First-principles data

We ran r2SCAN+rVV10 on Ag2KPS4 (No. 121) and found that its total spin moment per formula unit is 0.00 μB.
When Ti2Al2BiY2KO12 (No. 1) is calculated with MS2, the net moment m per formula unit is 0.00 μ_B.
We ran r2SCAN+rVV10 on SrAg2TlCl8 (No. 10) and found that its total spin moment is 0.00 μB/formula unit.
When RuPaH3 (No. 63) is calculated with r²SCAN, the net moment is 0.81 μB/formula unit.
When CrFe2LuO6 (No. 1) is calculated with r2SCAN+U, the total magnetic moment is 1.25 μB per formula unit.
When RuNaO3 (No. 148) is calculated with r²SCAN, the magnetic moment is 0.00 μB per formula unit.
We ran r2SCAN+D4 on GaGeH3CO3 (No. 163) and found that its magnetic moment is 0.00 μB per formula unit.
When V6O13 (No. 12) is calculated with BEEF-vdW, the total spin moment is 2.21 μB per formula unit.
When Sn2ZnV2 (No. 27) is calculated with r²SCAN, the total magnetic moment per formula unit is 0.00 μB.
We ran r²SCAN on Ba2CuSe3 (P4/nmm) and found that its magnetic moment is 0.00 μB per formula unit.
We ran PBE on IrRh2Ce (No. 123) and found that its total magnetic moment is 0.00 μB/formula unit.
When V24Al7GaO72 (No. 2) is calculated with r²SCAN, the total magnetic moment per formula unit is 0.00 μB.